{"formula": "Zr2SnTiTe8", "sg": "C2/m", "case": "+3% biaxial strain in the (001) plane, other dimensions held", "xc": "rev-vdW-DF2", "density of states N(E) averaged over approximately EF ± 0.4 eV [states/eV per atom]": 0.493, "⟨σ∥⟩ (tension positive) [GPa]": 2.112}